Calculated properties

PrP5 [P21/m, No. 11] | r2SCAN + spin-orbit coupling (remark: The undoped crystal's own electrons and holes change the coefficient by 10 μV/K or more up to 10¹⁸ per cm³ at 300 K, up to 10²⁰ at 600 K and up to 10²⁰ at 900 K, and the second set's often at heavier doping and lower temperature too. Those values, of which some even have their sign reversed, hang on the gap, and on giving electrons and holes the same relaxation time. r2SCAN usually makes a gap too narrow. In the DFT code and without spin-orbit coupling, HSE06 gives these bands a gap of 0.53 eV) | intrinsic electrical conductivity in the most conductive direction divided by the relaxation time at 300 K: 0.12 ×10¹⁸ per Ω m s | intrinsic electrical conductivity in the most conductive direction divided by the relaxation time at 600 K: 1.3 ×10¹⁸ per Ω m s | intrinsic electrical conductivity in the most conductive direction divided by the relaxation time at 900 K: 3.7 ×10¹⁸ per Ω m s | second-highest principal conductivity over scattering time at 300 K without doping: 0.075 ×10¹⁸ per Ω m s | second-highest principal conductivity over scattering time at 600 K without doping: 0.77 ×10¹⁸ per Ω m s | second-highest principal conductivity over scattering time at 900 K without doping: 2.1 ×10¹⁸ per Ω m s
InRa2SbO6 [Fm-3m, No. 225] | r2SCAN meta-GGA | DOS effective mass md* of the conduction band: 0.18 mₑ | conduction-band effective DOS at 300 K: 1.9e+18 cm⁻³ | ΔE to next CB: 4.79 eV | hole effective mass: 2.3 mₑ | effective hole mass for density of states calculations: 9.5 mₑ | VB effective density of states at 300 K: 7.4e+20 cm⁻³
Ir3Pb7 [Im-3m] | SevenNet-l3i5 (machine-learned potential) | formation energy per atom: 0.12 eV atom⁻¹
Y2BaSe3 [P-3m1, No. 164] | r2SCAN+rVV10 | L*: 49 | a* value: 42 | CIELAB b* (+ yellow, − blue): 30 | C*: 52
ZnCoPO5H [P-1, No. 2], 300 K | r2SCAN+U | frequency ω at which the normalized cumulative κL reaches 50%: 56 1/cm | frequency ω at which the normalized cumulative κL reaches 90%: 148 1/cm
TcSc6O12 [R-3, No. 148] | r2SCAN meta-GGA | V/N: 11.3 Å³/atom
Pd3NiRu4P4 [P-43m, No. 215] | HSE06 hybrid DFT | calculated electronic band gap: 0.00 eV
Al4GeS4 [Pa-3], neutral S vacancy, site 24d at 0.09 0.75 0.16, S-rich | r2SCAN meta-GGA | formation energy without structural relaxation: 4.31 eV | change in total magnetic moment: 0.0 μB
ZrO2/largely disordered BeZn interface, with 7 O/nm² at the interface | r2SCAN meta-GGA (remark: a learned potential made the glass; this method failed its lab check) | effective work function: 3.637 eV
monoclinic ZrO2 [P21/c] | r2SCAN meta-GGA | electron-phonon contribution to the band gap temperature coefficient at 300 K (fixed lattice): -0.44 meV/K | explicit (electron-phonon) part of the zero-point shift of Eg: -488 meV | explicit electron-phonon contribution to the Eg shift at 300 K (zero-point plus thermal): -550 meV
HgIn4P4S [R3m] | r2SCAN+rVV10 | mercury phonon band centre: 56 1/cm | indium phonon band centre: 123 1/cm | phosphorus phonon band centre: 293 1/cm | sulfur phonon band centre: 231 1/cm
Sn(100) on ZrO2(110) (polar orthorhombic hafnia structure) | r2SCAN+rVV10 | interfacial spacing d: 2.43 angstrom